formula & symmetry & case & theory & remark & result \\
\hline
SrMn2Sb2 & P-3m1 & - & r²SCAN & not the ground state; doubtful: it relaxed to a cell whose proportions differ from the given one's by over 8% & density of states within about 0.2 eV of the Fermi level 0.235 states/eV per atom; spin polarisation near the Fermi level -58.51 %; largest spin moment on one atom 4.584 μB \\
(100) In1 Ti5 surface & Cmmm & film thickness 8.2 Å & HSE06 & - & density of states within about 0.2 eV of the Fermi level 0.848 states/eV per atom \\
Ag1 Cu1 Hf1 & I4mm & - & AM05 & - & density of states within about 0.2 eV of the Fermi level 0.557 states/eV per atom; mean Fermi velocity 2.713 10⁵ m/s \\
Ir4 Sn1 Zn3 & I4/mmm & - & SCAN+rVV10 & - & density of states within about 0.2 eV of the Fermi level 0.231 states/eV per atom \\
Au2Si & Cmcm & - & optB88-vdW & - & density of states within about 0.2 eV of the Fermi level 0.207 states/eV per atom \\
Co4 P1 Si3 Y2 & P4mm & alternating spin-up and spin-down (100) planes & GGA-PBEsol & - & density of states within about 0.2 eV of the Fermi level 0.671 states/eV per atom; largest spin moment on one atom 0.000 μB; energy relative to the ferromagnetic start 1.71 meV per Co atom \\
(110) Al4 Co1 Ni2 Pt1 surface & P4mm & film thickness 10.2 Å & LDA & - & density of states within about 0.2 eV of the Fermi level 0.528 states/eV per atom; spin polarisation near the Fermi level -5.99 %; largest spin moment on one atom 0.480 μB \\
ordered GaP0.6Sb0.4 & Imm2 & - & SOGGA11 & - & density of states within about 0.2 eV of the Fermi level 0.028 states/eV per atom \\
Cr1 Ni3 Zn2 & P4/mmm & - & r²SCAN & - & density of states within about 0.2 eV of the Fermi level 0.656 states/eV per atom \\
Re2VS4Te2 & P3m1 & - & optPBE-vdW & - & density of states within about 0.2 eV of the Fermi level 0.665 states/eV per atom; spin polarisation near the Fermi level -10.28 %; largest spin moment on one atom 0.748 μB \\
Ge2 Ni2 Pd1 V1 & P4mm & pressure: 15 GPa & LDA & - & density of states within about 0.2 eV of the Fermi level 0.846 states/eV per atom \\
Mg2HfGa & P4/mmm & - & HSEsol & - & density of states within about 0.2 eV of the Fermi level 0.316 states/eV per atom; mean Fermi velocity 6.720 10⁵ m/s \\
TiSnSe4 & C2/m & +2.4% biaxial strain in the (100) plane, other dimensions held & rVV10 & - & density of states within about 0.2 eV of the Fermi level 0.420 states/eV per atom; energy relative to the unstrained cell 9.677 meV/atom; mean in-plane stress, positive in tension 2.451 GPa \\
Lu3 N4 Nb1 & Cmmm & - & r2SCAN+SOC & - & density of states within about 0.2 eV of the Fermi level 0.242 states/eV per atom \\
4H hexagonal Ag & - & +1.2% axial strain in the [11-20] direction & GGA-PBEsol & - & density of states within about 0.2 eV of the Fermi level 0.274 states/eV per atom; mean Fermi velocity 13.48 10⁵ m/s; energy relative to the unstrained cell 0.786 meV/atom; uniaxial stress, positive in tension 1.230 GPa \\
AlZr4In5 & P4/mmm & - & OFR2 & - & density of states within about 0.2 eV of the Fermi level 0.583 states/eV per atom \\
Ni3 Sb2 Sn2 & Cm & - & GAM & - & density of states within about 0.2 eV of the Fermi level 0.414 states/eV per atom \\
Al1 Cd1 Ni1 Zr1 & P-6m2 & at the lattice parameters of ZrNiAuAl & r2SCAN+rVV10 & - & density of states within about 0.2 eV of the Fermi level 0.398 states/eV per atom \\
BaPdTe & P-6m2 & - & rev-vdW-DF2 & - & density of states within about 0.2 eV of the Fermi level 0.136 states/eV per atom; shear modulus (Hill average) 24.14 GPa; Young's modulus (Hill average) 62.80 GPa; elastic constant C11 99.48 GPa; elastic constant C12 57.73 GPa; elastic constant C13 26.11 GPa \\
La2GaAl5 & Amm2 & (010) surface, 9.9 Å film & N12 & doubtful & density of states within about 0.2 eV of the Fermi level 0.644 states/eV per atom \\
KNp2Te6 & Immm & +1% biaxial strain in the (001) plane & r²SCAN & - & density of states within about 0.2 eV of the Fermi level 0.509 states/eV per atom; spin polarisation near the Fermi level 98.79 %; largest spin moment on one atom 3.591 μB; energy relative to the unstrained cell 1.131 meV/atom; mean in-plane stress, positive in tension 0.528 GPa \\
Ag1 Co2 Ga1 Te4 & I-42m & - & GGA-PBEsol & not the ground state; doubtful & density of states within about 0.2 eV of the Fermi level 0.866 states/eV per atom \\
Au1 Ti1 Zr2 & P4/mmm & at the lattice parameters of Zr2TiCu & WC+SOC & - & density of states within about 0.2 eV of the Fermi level 0.806 states/eV per atom \\
Ga1 Sc1 Zn2 & Cmcm & - & r²SCAN & - & density of states within about 0.2 eV of the Fermi level 0.306 states/eV per atom \\